Calculations on the manganese niobium sulfide Mn$_2$NbS$_6$ in C2/m with hybrid DFT (HSE06) yield a calculated band gap of 0.0 eV.

With hybrid DFT (HSE06), we obtain for the zinc gold gallium telluride Zn$_2$AuGaTe$_4$ in I-42m a calculated band gap of 1.2 eV.